Calculated properties

Mg₃AlGaO₆ (space group R3m)
functional: DFT-r2SCAN
calculated bandgap energy: 3.78 eV

ZnBe₃Se₄ (space group I-42m)
functional: DD-RSH-CAM with spin-orbit coupling
calculated bandgap energy: 3.80 eV

Pt₄Pd₅Au₃ (space group Cm)
functional: HSE12
calculated bandgap energy: 0.00 eV

Ca2SnPF3 (space group P63mc)
functional: DFT-r2SCAN
calculated bandgap energy: 1.34 eV

InAl₄PSb₄ (space group I-4)
functional: DFT-HSE06
calculated bandgap energy: 1.78 eV

RaPbTeO₆ (space group P312)
functional: DFT (LDA)
calculated bandgap energy: 1.73 eV

molybdenum(IV) telluride (space group P-6m2)
functional: DFT-HSE06
calculated bandgap energy: 1.27 eV
observed: MoTe2 (2H): band gap = 1.0 eV (indirect)

ZnBeO2 (space group Pmc21)
functional: DFT-HSE06
calculated bandgap energy: 4.43 eV